First-principles data

Formula  Space group  System  Functional  Result
Hf5Bi4  I4/m, #87  biaxially strained by +1.6% in the (001) plane  MACE-MPA-0 (machine-learned potential)  total energy per atom referenced to zero strain 3.776 meV per atom; average in-plane stress (tensile positive) 1.450 GPa
3R-MoSe2  -  ε_[1-100] = +1%, uniaxial  r²SCAN+D3(BJ)  total energy per atom referenced to zero strain 1.068 meV per atom; uniaxial stress (+ tensile, − compressive) 1.667 GPa